Simulation summary

According to r²SCAN, CaPdGe2 in Cmcm has a formation energy of -0.64 eV per atom.
At the r²SCAN+rVV10 level, KSr2InBr6 in R3 shows a formation energy of -1.95 eV per atom.